r2SCAN gives the (110) surface plane of CuAs2O6 (space group No. 15) (outermost layer O (out of AsO), subsurface As (out of AsO) and 2 O) a site-projected magnetic moment of the outermost Cu atoms of 0.69 Bohr magnetons.
r2SCAN gives the (101) surface of BaFe2P2 (space group I4/mmm) (ending in P over Fe) a site-projected magnetic moment of the outermost Fe atoms of 2.56 Bohr magnetons.
r²SCAN+rVV10 gives the (001) surface plane of CuSb6O8(SO4)2 (space group No. 2) (outermost layer O, subsurface O and S) a site-projected magnetic moment of the outermost Cu atoms of 0.66 Bohr magnetons.
r2SCAN gives the (101) surface plane of UPb (space group No. 141) (outermost layer Pb, subsurface U) a site-projected magnetic moment of the outermost U atoms of 2.90 Bohr magnetons.